Computed values

| Compound | Space group | Functional | Result |
|---|---|---|---|
| rhombohedral Mn1 Ni8 Y3 | No. 160 | r2SCAN | shear elastic modulus 53 GPa; Young's modulus 140 GPa |
| triclinic Ca2 F18 Zn7 | No. 2 | r2SCAN | shear elastic modulus 25.9 GPa; Young's modulus 68.7 GPa; Poisson's coefficient ν 0.33; mass per unit volume 4.52 g cm⁻³; incompressibility K 63.7 GPa; universal anisotropy index A^U 0.71 |
| NaC2O3N2H3 | P21/m | r2SCAN | shear elastic modulus 15.8 GPa; Young's modulus 40.7 GPa; Poisson's coefficient ν 0.29; mass per unit volume 1.91 g cm⁻³; incompressibility K 24.3 GPa; universal anisotropy index A^U 5.0 |
| AcSCl | P21/c | r2SCAN+rVV10 | shear elastic modulus 18.1 GPa; Young's modulus 46.3 GPa; Poisson's coefficient ν 0.28; mass per unit volume 5.20 g cm⁻³; incompressibility K 33.7 GPa; universal anisotropy index A^U 0.50 |
| rhombohedral Cu3 Ni1 | No. 166 | r2SCAN | shear elastic modulus 69.9 GPa; Young's modulus 186 GPa; Poisson's coefficient ν 0.33; mass per unit volume 9.29 g cm⁻³; incompressibility K 179 GPa; universal anisotropy index A^U 1.5 |
| tetragonal Fe1 Hf2 Ni9 | No. 123 | r2SCAN | shear elastic modulus 98.9 GPa; Young's modulus 255 GPa; Poisson's coefficient ν 0.29; mass per unit volume 10.8 g cm⁻³; incompressibility K 202 GPa; universal anisotropy index A^U 0.41 |
| tetragonal Al1 Mg1 Rh2 | No. 123 | r2SCAN | shear elastic modulus 95.7 GPa; Young's modulus 240 GPa; Poisson's coefficient ν 0.25; mass per unit volume 7.68 g cm⁻³; incompressibility K 163 GPa; universal anisotropy index A^U 0.03 |
| Ni7SbAs2 | I4/mmm | r2SCAN | shear elastic modulus 34 GPa; Young's modulus 96 GPa |
| tetragonal Cu1 In2 Zr1 | No. 123 | r2SCAN | shear elastic modulus 57.5 GPa; Young's modulus 145 GPa; Poisson's coefficient ν 0.26; mass per unit volume 8.23 g cm⁻³; incompressibility K 102 GPa; universal anisotropy index A^U 0.15 |
| monoclinic Te1 Zr2 | No. 12 | r2SCAN+rVV10 | shear elastic modulus 40.1 GPa; Young's modulus 102 GPa; Poisson's coefficient ν 0.27; mass per unit volume 6.91 g cm⁻³; incompressibility K 74.1 GPa; universal anisotropy index A^U 0.49 |
| rhombohedral perovskite praseodymium aluminate | - | r2SCAN+rVV10 | shear elastic modulus 125 GPa; Young's modulus 313 GPa |
| Y2Sc3 | I4/mmm | r2SCAN | shear elastic modulus 28.6 GPa; Young's modulus 71.1 GPa; Poisson's coefficient ν 0.24; mass per unit volume 3.62 g cm⁻³; incompressibility K 46.2 GPa; universal anisotropy index A^U 0.99 |